Computed values

| crystal | symmetry | functional | result |
|---|---|---|---|
| monoclinic KTe2I8 | C2/m | r²SCAN+rVV10 | V_zz at the K nucleus 0.63 ×10²¹ V/m²; quadrupole asymmetry parameter for potassium 0.87; magnitude of C_Q(K) 0.925 MHz; highest NQR transition frequency for K 0.517 MHz; V_zz at the Te nucleus -30.2 ×10²¹ V/m²; quadrupole asymmetry parameter for tellurium 0.18 |
| tetragonal Rb4FeS4 | P4_2/nmc | r²SCAN+rVV10 | V_zz at the S nucleus 8.58 ×10²¹ V/m²; quadrupole asymmetry parameter for sulfur 0.49; magnitude of C_Q(S) 14.4 MHz; highest NQR transition frequency for S 7.48 MHz |
| tetragonal Cu2MgSbSe4 | I-42m | r²SCAN+rVV10 | V_zz at the Se nucleus 24.9 ×10²¹ V/m²; quadrupole asymmetry parameter for selenium 0.18 |
| rhombohedral MgPt3Ga3 | R-3 | r2SCAN meta-GGA | V_zz at the Mg nucleus 0.99 ×10²¹ V/m²; quadrupole asymmetry parameter for magnesium 0.00; magnitude of C_Q(Mg) 4.76 MHz; highest NQR transition frequency for Mg 1.43 MHz; V_zz at the Ga nucleus 7.84 ×10²¹ V/m²; quadrupole asymmetry parameter for gallium 0.54 |
| monoclinic Ba8Sn2P | C2/m | r2SCAN meta-GGA | V_zz at the Sn nucleus 8.83 ×10²¹ V/m²; quadrupole asymmetry parameter for tin 0.68; V_zz at the P nucleus 1.99 ×10²¹ V/m²; quadrupole asymmetry parameter for phosphorus 0.43 |
| monoclinic LiTlMgBr4 | P2_1/m | r²SCAN+rVV10 | V_zz at the Li nucleus -0.054 ×10²¹ V/m²; quadrupole asymmetry parameter for lithium 0.22; magnitude of C_Q(Li) 0.053 MHz; highest NQR transition frequency for Li 0.026 MHz; V_zz at the Tl nucleus -6.48 ×10²¹ V/m²; quadrupole asymmetry parameter for thallium 0.02 |
| tetragonal Ag3Au12Sn | P4/mmm | r2SCAN meta-GGA | V_zz at the Sn nucleus 2.72 ×10²¹ V/m²; quadrupole asymmetry parameter for tin 0.00 |
| rhombohedral Nb3CrFe8 | R3m | r2SCAN meta-GGA | V_zz at the Cr nucleus 0.31 ×10²¹ V/m²; quadrupole asymmetry parameter for chromium 0.00; magnitude of C_Q(Cr) 1.11 MHz; highest NQR transition frequency for Cr 0.554 MHz |